InGaN2 (P63mc); PBEsol; unit-cell volume (8 atoms) 100.3 Å³; volume per atom 12.54 Å³
LiMgH4 (R-3m); r²SCAN; unit-cell volume (hexagonal axes) 142.6 Å³; number of atoms in the cell 18
4Hb-TaS2 (P63/mmc); r²SCAN+D3(BJ); unit-cell volume (12 atoms) 229.7 Å³; volume per atom 19.14 Å³
orthorhombic CuPtTi4 (#65); HSE06; unit-cell volume (Z = 2) 186.9 Å³